{"compound": "Ti₃MoCo₂", "space_group": "P4/mmm", "method": "r2SCAN meta-GGA", "mass density [g/cm^3]": 7.00}
{"compound": "TiVO₄", "space_group": "P2/c", "method": "r2SCAN+U", "mass density [g/cm^3]": 4.49, "energy relative to competing phases [meV per atom]": 30}
{"compound": "CaPbFeGaO₅", "space_group": "P2₁2₁2₁", "method": "r2SCAN+U", "mass density [g/cm^3]": 6.34, "energy relative to competing phases [meV per atom]": 47}
{"compound": "AlF₃", "space_group": "P1̄", "method": "r2SCAN meta-GGA", "mass density [g/cm^3]": 3.20, "crystal binding energy relative to isolated atoms [eV/atom]": 5.40, "measured": "AlF3 (R-3c): density = 3.07 g/cm³ (288 to 298 K), cohesive energy = 2067.5 kJ/mol, or 5.3571 eV per atom (298 K, standard enthalpy of atomisation)"}
{"compound": "Y₃HgTe₂", "space_group": "P3̄m1", "method": "r2SCAN+rVV10", "mass density [g/cm^3]": 6.97, "energy relative to competing phases [meV per atom]": 29, "crystal binding energy relative to isolated atoms [eV/atom]": 4.36, "Fermi-level density of states [per eV per atom]": 0.40}
{"compound": "TaSeS", "space_group": "R3m", "system": "2/2 SL", "method": "r2SCAN+D3(BJ)", "mass density [g/cm^3]": 7.815, "average nearest-neighbor distance ⟨dNN⟩ [angstrom]": 2.530, "lattice parameter a [angstrom]": 3.383, "c-axis lattice parameter [angstrom]": 37.55, "average bond length from Se to its 3 closest atoms [angstrom]": 2.579, "average bond length from S to its 3 closest atoms [angstrom]": 2.482}
{"compound": "Cd2GaPN4", "space_group": "Pmn21", "method": "r2SCAN meta-GGA", "mass density [g/cm^3]": 6.429, "average nearest-neighbor distance ⟨dNN⟩ [angstrom]": 1.833, "lattice parameter a [angstrom]": 6.172, "unit-cell edge length b [angstrom]": 5.972, "c-axis lattice parameter [angstrom]": 5.347, "mean bond length between the Ga site and its 4 nearest neighbours [angstrom]": 1.961}
{"compound": "C15 LaNi2", "space_group": "Fd-3m", "method": "r2SCAN meta-GGA", "mass density [g/cm^3]": 8.71, "energy relative to competing phases [meV per atom]": 25, "crystal binding energy relative to isolated atoms [eV/atom]": 4.66, "Fermi-level density of states [per eV per atom]": 0.50}
{"compound": "BiRhO", "space_group": "P4/nmm", "method": "r2SCAN+rVV10", "mass density [g/cm^3]": 11.05, "crystal binding energy relative to isolated atoms [eV/atom]": 4.02, "Fermi-level density of states [per eV per atom]": 0.453}
{"compound": "Na₂AgSb", "space_group": "Cmcm", "method": "r2SCAN+rVV10", "mass density [g/cm^3]": 4.48, "energy relative to competing phases [meV per atom]": -31, "crystal binding energy relative to isolated atoms [eV/atom]": 2.48}
{"compound": "Cs₂MgCdAg₂S₄", "space_group": "C222", "method": "HSE06 hybrid DFT", "mass density [g/cm^3]": 4.285, "average nearest-neighbor distance ⟨dNN⟩ [angstrom]": 2.650, "lattice parameter a [angstrom]": 6.395, "unit-cell edge length b [angstrom]": 14.40, "c-axis lattice parameter [angstrom]": 6.282, "mean bond length between the Cd site and its 4 nearest neighbours [angstrom]": 2.579}
{"compound": "In3SbTe2", "space_group": "Immm", "method": "r2SCAN meta-GGA", "mass density [g/cm^3]": 6.80, "energy relative to competing phases [meV per atom]": 86, "Fermi-level density of states [per eV per atom]": 0.28}
{"compound": "ScZrCoSi₂", "space_group": "C2/m", "method": "r2SCAN meta-GGA", "mass density [g/cm^3]": 5.25, "energy relative to competing phases [meV per atom]": -2, "crystal binding energy relative to isolated atoms [eV/atom]": 5.62, "Fermi-level density of states [per eV per atom]": 0.43}
{"compound": "Zr₅FeZn₄", "space_group": "P4/mmm", "method": "r2SCAN meta-GGA", "mass density [g/cm^3]": 7.13}
{"compound": "amorphous Al₂O₃-SrO-SiO₂ (37.5 mol% SrO and 23.6 mol% SiO₂, balance Al₂O₃)", "method": "r2SCAN+rVV10", "remark": "a learned potential made the glass", "ρ [g/cm^3]": 3.343, "modulus of elasticity in tension [GPa]": 84.780, "average cation CN": 4.937, "average bond length d_avg [angstrom]": 2.083, "E_form [eV/atom]": -3.243}
{"compound": "LaTeCl", "space_group": "P4/nmm", "method": "r2SCAN meta-GGA", "mass density [g/cm^3]": 5.79, "energy relative to competing phases [meV per atom]": -13, "crystal binding energy relative to isolated atoms [eV/atom]": 4.81}
{"compound": "spinel MgAl₂S₄", "method": "r2SCAN meta-GGA", "mass density [g/cm^3]": 2.61, "energy relative to competing phases [meV per atom]": 18, "crystal binding energy relative to isolated atoms [eV/atom]": 4.34}
{"compound": "alpha-Ca₂SiO₄", "space_group": "P3̄m1", "method": "r2SCAN meta-GGA", "mass density [g/cm^3]": 3.16, "energy relative to competing phases [meV per atom]": 130, "crystal binding energy relative to isolated atoms [eV/atom]": 6.08, "measured": "density = 2.96 g/cm³ (α, 1773 K, X-ray powder diffraction)"}
{"compound": "amorphous ZnO-SnO₂-Ga₂O₃-In₂O₃ (21.6 mol% SnO₂, 6.8 mol% Ga₂O₃ and 6.8 mol% In₂O₃, balance ZnO)", "method": "r2SCAN+rVV10", "remark": "a learned potential made the glass", "ρ [g/cm^3]": 5.992, "modulus of elasticity in tension [GPa]": 111.926, "average cation CN": 4.718, "average bond length d_avg [angstrom]": 2.017, "E_form [eV/atom]": -1.693}
{"compound": "HfZr₄BN₄", "space_group": "Cm", "method": "r2SCAN meta-GGA", "mass density [g/cm^3]": 8.151, "average nearest-neighbor distance ⟨dNN⟩ [angstrom]": 2.289, "lattice parameter a [angstrom]": 10.38, "unit-cell edge length b [angstrom]": 4.615, "c-axis lattice parameter [angstrom]": 7.338, "conventional unit cell angle β [°]": 135.0}
{"compound": "La₃Al₄Si₄", "space_group": "Immm", "method": "r2SCAN meta-GGA", "mass density [g/cm^3]": 4.50}
{"compound": "Hg₅Tl₇", "space_group": "C2/m", "method": "r2SCAN+rVV10", "mass density [g/cm^3]": 12.35, "energy relative to competing phases [meV per atom]": 8, "crystal binding energy relative to isolated atoms [eV/atom]": 1.69, "Fermi-level density of states [per eV per atom]": 0.46}
{"compound": "Nb12SnGe3", "space_group": "Fm-3", "method": "r2SCAN meta-GGA", "mass density [g/cm^3]": 8.63, "crystal binding energy relative to isolated atoms [eV/atom]": 6.06, "Fermi-level density of states [per eV per atom]": 1.348}
{"compound": "Sc5O", "space_group": "C2/c", "method": "r2SCAN meta-GGA", "mass density [g/cm^3]": 3.27, "energy relative to competing phases [meV per atom]": 92, "crystal binding energy relative to isolated atoms [eV/atom]": 4.81, "Fermi-level density of states [per eV per atom]": 0.85}
{"compound": "O3-type NaCrS2", "space_group": "R-3m", "method": "r2SCAN meta-GGA", "mass density [g/cm^3]": 3.23, "energy relative to competing phases [meV per atom]": -106, "crystal binding energy relative to isolated atoms [eV/atom]": 3.89, "measured": "density = 3.3 g/cm³ (caswellsilverite, calculated from cell, X-ray)"}
{"compound": "amorphous B₁₁Co₈Fe₈₁", "method": "r2SCAN meta-GGA", "remark": "a learned potential made the glass", "ρ [g/cm^3]": 7.563, "⟨CN⟩": 12.369, "average bond length d_avg [angstrom]": 2.522, "E_form [eV/atom]": 0.077}
{"compound": "amorphous Ge₄₄Se₃₀Si₂₆", "method": "r2SCAN+rVV10", "remark": "a learned potential made the glass", "ρ [g/cm^3]": 4.321, "modulus of elasticity in tension [GPa]": 60.920, "⟨CN⟩": 3.393, "average bond length d_avg [angstrom]": 2.419, "E_form [eV/atom]": -0.016}
{"compound": "Ho₂Hg", "space_group": "Pnma", "method": "rev-vdW-DF2", "mass density [g/cm^3]": 11.13, "energy relative to competing phases [meV per atom]": -43, "Fermi-level density of states [per eV per atom]": 0.38}
{"compound": "YCrCoSi₂", "space_group": "P4/nmm", "method": "r2SCAN meta-GGA", "mass density [g/cm^3]": 5.45, "energy relative to competing phases [meV per atom]": 11, "crystal binding energy relative to isolated atoms [eV/atom]": 4.99, "Fermi-level density of states [per eV per atom]": 0.33}
{"compound": "MgSb₂S₄", "space_group": "Pnma", "method": "r2SCAN+rVV10", "mass density [g/cm^3]": 4.14, "energy relative to competing phases [meV per atom]": 4, "crystal binding energy relative to isolated atoms [eV/atom]": 3.53}
{"compound": "ordered Ge₀.₉Si₀.₁", "space_group": "Imm2", "method": "r2SCAN meta-GGA", "mass density [g/cm^3]": 5.03, "energy relative to competing phases [meV per atom]": 3, "crystal binding energy relative to isolated atoms [eV/atom]": 3.96}
{"compound": "amorphous SnO₂-SiO₂-In₂O₃ (28.7 mol% SiO₂ and 6.4 mol% In₂O₃, balance SnO₂)", "method": "r2SCAN+rVV10", "remark": "a learned potential made the glass", "ρ [g/cm^3]": 5.481, "modulus of elasticity in tension [GPa]": 104.838, "average cation CN": 5.289, "average bond length d_avg [angstrom]": 1.989, "E_form [eV/atom]": -2.042}